Calculated properties

Y<sub>2</sub>TeSe<sub>2</sub> (Immm) | a thermal average over PBEsol's bands (fitted to HSE06's) | electron conductivity mass m*<sub>c</sub> from the HSE06 band structure: 0.384 m_0
MgCd<sub>2</sub>S<sub>3</sub> (Cmc2<sub>1</sub>) | a thermal average over PBEsol's bands (fitted to HSE06's) | electron conductivity mass m*<sub>c</sub> from the HSE06 band structure: 0.233 m_0